Computed values

| formula | space group | method | remark | result |
|---|---|---|---|---|
| hexagonal diamond elemental silicon | - | r2SCAN + spin-orbit coupling | The undoped crystal's own electrons and holes change the coefficient by 10 μV/K or more up to 10¹⁸ per cm³ at 600 K and up to 10¹⁹ at 900 K, and the second set's often at heavier doping and lower temperature too. Those values, of which some even have their sign reversed, hang on the gap, and on giving electrons and holes the same relaxation time. r2SCAN usually makes a gap too narrow. HSE06 gives these bands a gap of 0.95 eV | intrinsic electrical conductivity divided by the relaxation time at 300 K 2.6e-05 ×10¹⁸ per Ω m s; intrinsic electrical conductivity divided by the relaxation time at 600 K 0.026 ×10¹⁸ per Ω m s; intrinsic electrical conductivity divided by the relaxation time at 900 K 0.35 ×10¹⁸ per Ω m s |
| CaMgIn4S8 | R3m | r2SCAN + spin-orbit coupling | The undoped crystal's own electrons and holes change the coefficient by 10 μV/K or more up to 10¹⁸ per cm³ at 900 K, and the second set's often at heavier doping and lower temperature too. Those values hang on the gap, and on giving electrons and holes the same relaxation time. r2SCAN usually makes a gap too narrow. HSE06 gives these bands a gap of 1.52 eV | intrinsic electrical conductivity divided by the relaxation time at 600 K 0.00021 ×10¹⁸ per Ω m s; intrinsic electrical conductivity divided by the relaxation time at 900 K 0.015 ×10¹⁸ per Ω m s |